Computed values

Q: What does vdW-DF3-opt2 give for tetra-auricupride (CuAu)?
A: The volume of the conventional unit cell (Z = 1) is 29.04 Å³.

Q: What does r²SCAN+rVV10 give for scheelite-type hafnium germanate?
A: The conventional cell volume is 246.2 Å³ and the number of formula units Z is 4.

Task: estimate the r²SCAN result for ZnMg2Sc2 [I4/mmm].
Answer: unit cell volume 212.8 Å³ and number of atoms in the cell 10

Task: estimate the PET-OMat-S (machine-learned potential) result for In8SeS4Te3 [Cmm2].
Answer: volume of the conventional unit cell 950.3 Å³, number of atoms in the cell 32 and volume per atom 29.70 Å³